tetragonal RbNaTe [#129] was studied in DFT-r2SCAN, where its calculated min. direct gap equals 2.564 eV.
P4_2/mnm TaO2(100) on top of R-3c IrF3(0001) was studied in r²SCAN+rVV10 (remark: this method failed a lab check: work of separation), where its work of separation W_sep equals 2.74 J m-2.
Within r²SCAN with spin–orbit coupling, holes in rhombohedral ZnInAsSe [#160] (remark: The undoped crystal's own electrons and holes change the coefficient by 10 μV/K or more up to 10¹⁹ per cm³ at 900 K, and the second set's often at heavier doping and lower temperature too. Those values hang on the gap, and on giving electrons and holes the same relaxation time. r2SCAN usually makes a gap too narrow. HSE06 gives these bands a gap of 0.90 eV) is found to have a 300 K Seebeck coefficient when doped to 1e+18 carriers per cubic centimeter of 357 μV K⁻¹, a 300 K Seebeck coefficient when doped to 1e+19 carriers per cubic centimeter of 183 μV K⁻¹, a 300 K Seebeck coefficient when doped to 1e+20 carriers per cubic centimeter of 88 μV K⁻¹ and a 300 K Seebeck coefficient when doped to 1e+21 carriers per cubic centimeter of 33 μV K⁻¹.
hexagonal YMn6Sn6 [#191] was studied in DFT-r2SCAN, where its incompressibility equals 58 GPa.